| crystal | symmetry | theory | result |
|---|---|---|---|
| CsCrF3 | P4/mmm | r2SCAN+U | unit-cell volume (Z = 1) 80.50 Å³; volume per atom 16.10 Å³ |
| Cd2Zn3S2Se3 | Imm2 | r2SCAN meta-GGA | unit-cell volume 473.1 Å³; number of atoms in the cell 20 |